Computed values

With r2SCAN with HSE06 band edges, we obtain for Ge_Al in wurtzite AlN a number of unpaired electrons (q = +1) of 0.00, a number of unpaired electrons (q = 0) of 1 and a number of unpaired electrons (q = -1) of 0.00.

Calculations on GaInHgTe4 [#82] with PBEsol yield an elastic tensor component C13 of 21.83 GPa, an elastic tensor component C33 of 42.31 GPa, an elastic tensor component C44 of 21.30 GPa, a Poisson's ratio (Voigt–Reuss–Hill average) of 0.263, a polycrystalline P-wave velocity of 2.809 km/s and a polycrystalline transverse sound velocity of 1.593 km/s.

Calculations on ScAg2O4 [#15] with r2SCAN yield an Ag 4d PDOS per atom integrated over occupied states of 9.3, a band center ε_4d − E_VBM of occupied Ag states of -4.68 eV, a Sc 3d PDOS per atom integrated over occupied states of 1.1, a band center ε_3d − E_VBM of occupied Sc states of -3.59 eV, an O 2p PDOS per atom integrated over occupied states of 4.9 and a band center ε_2p − E_VBM of occupied O states of -3.47 eV.

With r2SCAN+rVV10, we obtain for SnPdSe4 [#12] a calculated lowest direct bandgap including spin-orbit interaction of 0.60 eV.